Crystal, Symmetry, Functional, Energy above the ground-state hull [meV atom⁻¹], Cohesion energy [eV/atom], DOS at EF [per eV per atom], Band value of the electronic specific heat coefficient [mJ/(mol K²)], Calculated density [g/cm^3], Formation energy with SOC [eV/atom]
Y2Pt3Ge, R-3m, DFT-r2SCAN, 107, 5.98, 0.33, 4.74, 12.53, -1.102